DFT results

When Tl2CdMnBr6 in R-3 is calculated with r2SCAN+U+rVV10, the volume of the unit cell (hexagonal axes) is 899.1 Å³ and the number of atoms in the cell is 30.
We ran r2SCAN+rVV10 on Tl3AgZr2Se6 in C2/m and found that its cell volume (Z = 2) is 624.7 Å³.
We ran r2SCAN on Cu2MgSiSeTe3 in Cm and found that its volume of the unit cell (16 atoms) is 419.7 Å³.
When Td-WTe2 is calculated with BEEF-vdW, the unit-cell volume is 334.9 Å³, the number of atoms in the cell is 12 and the volume per atom is 27.91 Å³.
When BaAu2HfTe4 in I222 is calculated with HSE06, the cell volume (Z = 2) is 562.7 Å³.
We ran r2SCAN-L on Ga4AsBi3 in I-42m and found that its unit cell volume is 478.0 Å³ and its number of atoms in the cell is 16.
We ran r2SCAN on EuAgGa3 in I4mm (remark: not the ground state) and found that its cell volume (10 atoms) is 204.7 Å³ and its volume per atom is 20.47 Å³.
We ran r2SCAN+rVV10 on La2SnS5 in Pbam and found that its volume of the unit cell (Z = 2) is 359.7 Å³.
We ran MACE-MPA-0 (machine-learned potential) on SrNb2O6 in P-31m and found that its unit-cell volume (9 atoms) is 135.4 Å³.
We ran r2SCANh on CsSbTeO6 in Imma and found that its volume of the conventional unit cell is 529.9 Å³, its number of formula units Z is 4 and its volume per atom is 14.72 Å³.
When ZrAuAl in P63mc is calculated with PBEsol, the unit cell volume (6 atoms) is 109.9 Å³.
We ran PBEsol on MoFeAl6 in C2/m and found that its unit-cell volume (Z = 2) is 226.3 Å³.
We ran PET-OMat-S (machine-learned potential) on Co4CuAg in P4/mmm and found that its unit cell volume is 73.22 Å³ and its number of atoms in the cell is 6.
We ran HSEsol on CoGe in P6/mmm and found that its unit-cell volume is 77.52 Å³ and its number of formula units Z is 3.
We ran r2SCAN+rVV10 on NaAgBi in P4/nmm and found that its unit cell volume (Z = 2) is 152.5 Å³ and its volume per atom is 25.41 Å³.
We ran r2SCAN on W2CSi in Imm2 and found that its cell volume (Z = 2) is 102.2 Å³ and its volume per atom is 12.78 Å³.
When Zn(VO)2(PO4)2 in Fdd2 is calculated with r2SCAN+U, the unit cell volume is 1262 Å³ and the number of formula units Z is 8.
We ran PBE+U on LiMn2Cr3O8 in R3m and found that its volume of the conventional unit cell (hexagonal axes) is 454.9 Å³ and its number of atoms in the cell is 42.
When TaSbO4 in C2/c is calculated with r2SCAN+D4, the unit cell volume is 324.2 Å³ and the number of formula units Z is 4.
We ran PET-OMat-S (machine-learned potential) on MnAl3 in P42/mnm and found that its unit cell volume (16 atoms) is 259.0 Å³.
When SnGe5C2 in P3m1 is calculated with r2SCAN+rVV10, the unit cell volume is 157.7 Å³, the number of formula units Z is 1 and the volume per atom is 19.71 Å³.
When LiMgInPb3 in C2 is calculated with r2SCAN, the volume of the unit cell is 317.0 Å³, the number of formula units Z is 2 and the volume per atom is 26.42 Å³.
When Ti6Ga2BC in Fm-3m is calculated with WC, the unit cell volume is 580.8 Å³ and the number of formula units Z is 4.
When Y5SeP4 in R-3m is calculated with PBEsol, the volume of the conventional unit cell (hexagonal axes, Z = 3) is 667.3 Å³.